Computed values

GaSc2N3 in No. 15 was studied in DFT-HSE06, where its unit cell volume (24 atoms) equals 257.1 Å³ and its volume per atom equals 10.71 Å³.